Computed values

Calculations on NaBeAs [P6₃/mmc, No. 194] with DFT-r2SCAN yield a unit cell volume of 112.0 Å³, a number of formula units Z of 2 and a volume per atom of 18.66 Å³.

Calculations on Ba₁₀As₅ClBr₄ [R3̄m, No. 166] with PET-OMat-S (machine-learned potential) yield a unit cell volume (hexagonal axes) of 2371 Å³, a number of atoms in the cell of 60 and a volume per atom of 39.52 Å³.

Calculations on BaNb₃S₆ [P6̄2m, No. 189] with DFT-r2SCAN yield a unit cell volume of 235.1 Å³, a number of atoms in the cell of 10 and a volume per atom of 23.51 Å³.

Calculations on YAl₂ [P6/mmm, No. 191] with MS-B86bl yield a unit cell volume of 63.86 Å³ and a number of atoms in the cell of 3.

With DFT-PBEsol, we obtain for Cd₃Hg₂S₄Se [R3m, No. 160] a unit cell volume (hexagonal axes) of 768.6 Å³ and a number of formula units Z of 3.

Calculations on Si₄GeC₃ [P4̄3m, No. 215] with OFR2 yield a unit cell volume (8 atoms) of 101.7 Å³.

With optB86b-vdW, we obtain for Cu3Au-type PdAu₃ a unit cell volume of 67.12 Å³ and a number of formula units Z of 1.

Calculations on HCdOF [Pmn2₁, No. 31] with DFT-HSE06 yield a unit cell volume of 93.18 Å³ and a number of formula units Z of 2.

With vdW-DF2, we obtain for RbCrS₂O₈ [P3̄, No. 147] a unit cell volume (12 atoms) of 173.6 Å³.

With DFT (LDA), we obtain for half-Heusler NbRuSb a unit cell volume of 224.0 Å³ and a number of formula units Z of 4.

With DFT-PBEsol, we obtain for Hg₅Zn₂Se₇ [I4̄m2, No. 119] a unit cell volume (Z = 2) of 751.7 Å³ and a volume per atom of 26.85 Å³.

With SevenNet-0 (machine-learned potential), we obtain for ScLuAl2O6 [P21/c] a unit cell volume of 225.2 Å³ and a number of formula units Z of 2.

Calculations on C₂₃H₂₅NO₄ [P1̄, No. 2] with r2SCAN+D3(BJ) (remark: doubtful: the cell isn't fully relaxed) yield a unit cell volume (106 atoms) of 979.3 Å³.

Calculations on Ag₂Ga₂TeS₃ [C2, No. 5] with DFT-r2SCAN yield a unit cell volume of 376.6 Å³ and a number of formula units Z of 2.

Calculations on PbFCl-type BaFCl with DFT-r2SCAN yield a unit cell volume of 139.9 Å³ and a number of atoms in the cell of 6.

Calculations on HgInPSe [R3m, No. 160] with r2SCAN+rVV10 yield a unit cell volume (hexagonal axes, Z = 3) of 323.8 Å³ and a volume per atom of 26.98 Å³.

Calculations on CsAu₃Te₂ [P3̄m1, No. 164] with rMS-RPBEl yield a unit cell volume (Z = 1) of 279.0 Å³ and a volume per atom of 46.49 Å³.

Calculations on Pt₂SiGe₃ [Pn3̄m, No. 224] with DFT-HSE06 yield a unit cell volume of 210.4 Å³, a number of formula units Z of 2 and a volume per atom of 17.53 Å³.

Calculations on InGaCuO4 [R3m] with MACE-MPA-0 (machine-learned potential) yield a unit cell volume (hexagonal axes, 21 atoms) of 252.9 Å³.

With r2SCAN+U, we obtain for Na₄Fe₅O₁₀ [C2/m, No. 12] a unit cell volume (38 atoms) of 420.7 Å³.

With r2SCAN+rVV10, we obtain for Cs6BaI8 [R-3] a unit cell volume (hexagonal axes) of 2414 Å³ and a number of formula units Z of 3.

With SevenNet-l3i5 (machine-learned potential), we obtain for HfNb₂TiO₈ [Pmm2, No. 25] a unit cell volume of 131.4 Å³ and a number of atoms in the cell of 12.

With r2SCAN+rVV10, we obtain for Pr₃CBr₅ [C2/m, No. 12] a unit cell volume (36 atoms) of 1083 Å³ and a volume per atom of 30.08 Å³.

Calculations on zinc-blende AlAs [F4̄3m, No. 216] with PET-MAD-S 1.6+D3(BJ) (machine-learned potential) yield a unit cell volume (Z = 4) of 180.7 Å³.